Simulation summary

TASK gives AgZn2AlSe4 (space group I-4, tetragonal) a theoretical excess of the least direct gap over the band gap in TASK of 0.00 eV. TASK gives RbLiZn3O4 (space group Cm, monoclinic) a theoretical excess of the least direct gap over the band gap in TASK of 0.00 eV. TASK predicts that stannite-type CuZn2InS4 has a theoretical excess of the least direct gap over the band gap in TASK of 0.00 eV. TASK gives TaON (space group C2/m) a theoretical excess of the least direct gap over the band gap in TASK of 0.25 eV. TASK gives BaGa2B2O7 (space group Cmcm, orthorhombic) a theoretical excess of the least direct gap over the band gap in TASK of 0.01 eV. TASK predicts that chalcopyrite magnesium silicon arsenide has a theoretical excess of the least direct gap over the band gap in TASK of 0.00 eV. TASK predicts that CaMgAlCN (space group P3m1) has a theoretical excess of the least direct gap over the band gap in TASK of 1.01 eV.